DFT results

TaCu3 (space group P4/mmm)
functional: r2SCAN
crystallographic density D_x: 11.76 g/cm³
decomposition energy ΔE_d (compound minus competing phases): 90 meV/atom
cohesive energy E_c: 4.82 eV/atom
N(E_F): 0.64 per eV per atom

Bi2S3O12 (space group C2/c)
functional: r2SCAN
crystallographic density D_x: 4.83 g/cm³
decomposition energy ΔE_d (compound minus competing phases): -38 meV/atom
cohesive energy E_c: 4.26 eV/atom
experiment: Bi2S3O12 (phase not stated): density = 5.08 g/cm³

a-Ni–Au–B (61 at.% Ni, 22 at.% Au and 17 at.% B)
functional: r2SCAN
remark: a learned potential made the glass; the alloy has partly unmixed
mass density ρ_m: 11.6 g/cm³

Er2LuC2 (space group Fddd)
functional: r2SCAN
crystallographic density D_x: 9.29 g/cm³
decomposition energy ΔE_d (compound minus competing phases): 14 meV/atom
N(E_F): 0.05 per eV per atom

Ni2ZrHfGe4 (space group P4mm)
functional: r2SCAN
crystallographic density D_x: 8.81 g/cm³

GaAgZr (space group F-43m)
functional: PBEsol
crystallographic density D_x: 7.468 g/cm³
mean nearest-neighbour (NN) spacing: 2.687 angstrom
length of lattice vector a: 6.206 angstrom
average Ag-site bond length (8 nearest neighbors): 2.687 angstrom

BaRb2GeTe4 (space group P21212)
functional: r2SCAN+rVV10
crystallographic density D_x: 4.67 g/cm³
decomposition energy ΔE_d (compound minus competing phases): 26 meV/atom
cohesive energy E_c: 3.33 eV/atom

Cs5NiO6 (space group P-1)
functional: r2SCAN+U
crystallographic density D_x: 4.64 g/cm³
N(E_F): 0.401 per eV per atom

Ag4SnGeSe2Te4 (space group Cm)
functional: r2SCAN
crystallographic density D_x: 5.869 g/cm³
mean nearest-neighbour (NN) spacing: 2.616 angstrom
length of lattice vector a: 7.597 angstrom
lattice parameter b: 13.39 angstrom
unit cell dimension c: 7.181 angstrom
β (conventional cell): 90.47 °

SnMg3P2Se2 (space group P-4m2)
functional: r2SCAN+rVV10
crystallographic density D_x: 3.37 g/cm³
decomposition energy ΔE_d (compound minus competing phases): 23 meV/atom
cohesive energy E_c: 3.59 eV/atom

Pb5O4 (space group Pbcm)
functional: r2SCAN+rVV10
crystallographic density D_x: 9.59 g/cm³
decomposition energy ΔE_d (compound minus competing phases): 20 meV/atom
cohesive energy E_c: 4.10 eV/atom
N(E_F): 0.06 per eV per atom

Ni2YLaTe5 (space group P4mm)
functional: r2SCAN+rVV10
crystallographic density D_x: 6.97 g/cm³
decomposition energy ΔE_d (compound minus competing phases): 270 meV/atom
cohesive energy E_c: 4.25 eV/atom
N(E_F): 0.36 per eV per atom

InTi (space group P4/mmm)
functional: r2SCAN
crystallographic density D_x: 6.98 g/cm³
decomposition energy ΔE_d (compound minus competing phases): -25 meV/atom
cohesive energy E_c: 3.80 eV/atom
N(E_F): 0.38 per eV per atom

Te17Se12 (space group P1)
functional: r2SCAN+rVV10
crystallographic density D_x: 5.13 g/cm³
decomposition energy ΔE_d (compound minus competing phases): 122 meV/atom
cohesive energy E_c: 2.46 eV/atom

ZrSiO4 (space group I-4m2)
functional: r2SCAN
crystallographic density D_x: 4.447 g/cm³
mean nearest-neighbour (NN) spacing: 1.828 angstrom
length of lattice vector a: 3.723 angstrom
unit cell dimension c: 9.876 angstrom
average Si-site bond length (6 nearest neighbors): 1.833 angstrom
experiment: ZrSiO4 (phase not stated): density = 4.6 g/cm³ (tetragonal)

MnLaBaF7 (space group P21)
functional: r2SCAN+U
crystallographic density D_x: 5.23 g/cm³
decomposition energy ΔE_d (compound minus competing phases): 49 meV/atom

AgIr2La5 (space group I4/mcm)
functional: r2SCAN
crystallographic density D_x: 8.52 g/cm³

Nb2Ba3O7 (space group I4/mmm)
functional: r2SCAN
crystallographic density D_x: 6.50 g/cm³
cohesive energy E_c: 6.31 eV/atom
N(E_F): 0.23 per eV per atom

BiBa3LiTe2 (space group Cmce)
functional: r2SCAN+rVV10
crystallographic density D_x: 5.41 g/cm³
decomposition energy ΔE_d (compound minus competing phases): 53 meV/atom
cohesive energy E_c: 3.85 eV/atom

Na2BrCl (space group R-3m)
functional: r2SCAN
crystallographic density D_x: 2.78 g/cm³
decomposition energy ΔE_d (compound minus competing phases): 6 meV/atom
cohesive energy E_c: 3.14 eV/atom

Cd2Na3Cl7 (space group Cmc21)
functional: r2SCAN
crystallographic density D_x: 3.13 g/cm³
decomposition energy ΔE_d (compound minus competing phases): 21 meV/atom
cohesive energy E_c: 2.93 eV/atom

a-ZnGaSnInOx (Zn:Ga:Sn:In = 60:15:14:11)
functional: r2SCAN+rVV10
remark: a learned potential made the glass
dens.: 5.991 g/cm³
E: 116.785 GPa
avg. CN of cations: 4.768
avg. bond length: 2.018 angstrom
formation energy relative to the pure elements: -1.713 eV/atom

a-Ge–Sb–Se (14 at.% Ge, 33 at.% Sb and 53 at.% Se)
functional: r2SCAN+rVV10
remark: a learned potential made the glass
mass density ρ_m: 5.06 g/cm³

Sb6O13 (space group Imm2)
functional: r2SCAN
crystallographic density D_x: 5.69 g/cm³